Simulation summary

[r²SCAN] Nb-Pt-Ag compound Nb6PtAg in Pm-3: interband part of Im ε(ω) at a photon energy of 0.5 eV = 120, interband part of Im ε(ω) at a photon energy of 0.75 eV = 90, interband part of Im ε(ω) at a photon energy of 1 eV = 62, interband part of Im ε(ω) at a photon energy of 1.25 eV = 54, interband part of Im ε(ω) at a photon energy of 1.5 eV = 48, interband part of Im ε(ω) at a photon energy of 2 eV = 31
[r2SCAN+SOC] LiSO3F in C2/m, holes (remark: The holes are so heavy that they may hop rather than move in bands, which the calculation assumes): S (900 K, doping 1e+18 cm⁻³) = 842 μV K⁻¹, S (900 K, doping 1e+19 cm⁻³) = 644 μV K⁻¹, S (900 K, doping 1e+20 cm⁻³) = 445 μV K⁻¹, S (900 K, doping 1e+21 cm⁻³) = 246 μV K⁻¹